First-principles data

We ran r2SCAN on orthorhombic CaYAl3O7 [Cmm2] (remark: signs depend on the cell's orientation) and found that its Pockels coefficient (r51) is 0.49 pm/V, its Pockels coefficient (r33) is 0.43 pm/V, its Pockels coefficient (r42) is -0.40 pm/V, its Pockels coefficient (r13) is 0.29 pm/V and its Pockels coefficient (r23) is 0.07 pm/V.

We ran r2SCAN on 4H-SiC [P63mc] (remark: signs depend on the cell's orientation) and found that its Pockels coefficient (r51) is 0.27 pm/V, its Pockels coefficient (r13) is 0.25 pm/V and its Pockels coefficient (r33) is -0.05 pm/V.

We ran r²SCAN and r²SCAN+rVV10 on monoclinic TlTbP2Se6 [P21] (remark: signs depend on the cell's orientation) and found that its Pockels coefficient (r22) is -4.08 pm/V, its Pockels coefficient (r61) is -0.92 pm/V, its Pockels coefficient (r43) is -0.40 pm/V, its Pockels coefficient (r12) is -0.40 pm/V, its Pockels coefficient (r63) is 0.37 pm/V and its Pockels coefficient (r32) is -0.35 pm/V.

We ran r2SCAN on triclinic La2Si2O7 [P1] (remark: signs depend on the cell's orientation) and found that its Pockels coefficient (r42) is -0.15 pm/V, its Pockels coefficient (r43) is -0.05 pm/V, its Pockels coefficient (r52) is -0.04 pm/V, its Pockels coefficient (r41) is -0.03 pm/V, its Pockels coefficient (r23) is 0.02 pm/V and its Pockels coefficient (r13) is 0.00 pm/V.

We ran r²SCAN and r²SCAN+rVV10 on triclinic InPSe3S [P1] (remark: signs depend on the cell's orientation) and found that its Pockels coefficient (r62) is 0.82 pm/V, its Pockels coefficient (r33) is -0.58 pm/V, its Pockels coefficient (r61) is -0.53 pm/V, its Pockels coefficient (r43) is 0.51 pm/V, its Pockels coefficient (r21) is 0.25 pm/V and its Pockels coefficient (r32) is 0.14 pm/V.

When hexagonal CaP [P-62m] is calculated with r2SCAN (remark: signs depend on the cell's orientation), the Pockels coefficient (r11) is 0.35 pm/V.

We ran r2SCAN on Ca3ZnAl4O10 [Pca21] (remark: signs depend on the cell's orientation) and found that its Pockels coefficient (r33) is -0.23 pm/V, its Pockels coefficient (r51) is 0.18 pm/V, its Pockels coefficient (r13) is -0.17 pm/V, its Pockels coefficient (r23) is 0.17 pm/V and its Pockels coefficient (r42) is 0.07 pm/V.

We ran r2SCAN on Li2ZnSnSe4 [Pc] (remark: signs depend on the cell's orientation) and found that its Pockels coefficient (r23) is -0.48 pm/V, its Pockels coefficient (r51) is 0.41 pm/V, its Pockels coefficient (r13) is 0.26 pm/V and its Pockels coefficient (r33) is 0.11 pm/V.

When rhombohedral BiInO3 [R3c] is calculated with r2SCAN (remark: signs depend on the cell's orientation), the Pockels coefficient (r13) is 10.3 pm/V, the Pockels coefficient (r51) is 10.2 pm/V, the Pockels coefficient (r33) is 9.64 pm/V and the Pockels coefficient (r22) is 5.45 pm/V.

We ran r2SCAN on Li2B10H10 [P6422] (remark: signs depend on the cell's orientation) and found that its Pockels coefficient (r41) is 0.03 pm/V.

When rhombohedral Bi2MgTiO6 [R3] is calculated with r2SCAN (remark: signs depend on the cell's orientation), the Pockels coefficient (r33) is 11.8 pm/V, the Pockels coefficient (r13) is 7.88 pm/V, the Pockels coefficient (r51) is 5.47 pm/V, the Pockels coefficient (r11) is 4.38 pm/V, the Pockels coefficient (r41) is 3.73 pm/V and the Pockels coefficient (r22) is 2.94 pm/V.

When monoclinic BiGa2Al(BO3)4 [C2] is calculated with r2SCAN (remark: signs depend on the cell's orientation), the Pockels coefficient (r22) is -1.42 pm/V, the Pockels coefficient (r61) is 0.86 pm/V, the Pockels coefficient (r12) is 0.79 pm/V, the Pockels coefficient (r43) is 0.74 pm/V, the Pockels coefficient (r41) is -0.68 pm/V and the Pockels coefficient (r52) is -0.61 pm/V.

When tetragonal HfSnO4 [I-4m2] is calculated with r2SCAN (remark: signs depend on the cell's orientation), the Pockels coefficient (r51) is 2.25 pm/V and the Pockels coefficient (r13) is 1.32 pm/V.

When triclinic ZnInAlTeSe3 [P1] is calculated with r²SCAN and r²SCAN+rVV10 (remark: signs depend on the cell's orientation), the Pockels coefficient (r12) is -0.41 pm/V, the Pockels coefficient (r61) is -0.40 pm/V, the Pockels coefficient (r33) is 0.20 pm/V, the Pockels coefficient (r13) is 0.08 pm/V, the Pockels coefficient (r43) is -0.07 pm/V and the Pockels coefficient (r32) is -0.05 pm/V.

We ran r2SCAN on monoclinic K3La(AsO4)2 [P21] (remark: signs depend on the cell's orientation) and found that its Pockels coefficient (r61) is 0.06 pm/V and its Pockels coefficient (r63) is -0.05 pm/V.

When rhombohedral Mg3TeO6 [R3] is calculated with r2SCAN (remark: signs depend on the cell's orientation), the Pockels coefficient (r33) is 0.77 pm/V, the Pockels coefficient (r13) is -0.58 pm/V, the Pockels coefficient (r11) is 0.50 pm/V, the Pockels coefficient (r22) is -0.31 pm/V, the Pockels coefficient (r41) is -0.14 pm/V and the Pockels coefficient (r51) is 0.11 pm/V.